| Compound | Space group | Functional | ΔE_coh (DMC − DFT) [eV atom⁻¹] |
|---|---|---|---|
| alpha-LiNOSi | - | diffusion Monte Carlo on cohesion (with LDA's fixed nodes, against r2SCAN) | 0.06 |
| MgB2O4 | C2/c | diffusion Monte Carlo on cohesion (with LDA's fixed nodes, against r2SCAN) | -0.05 |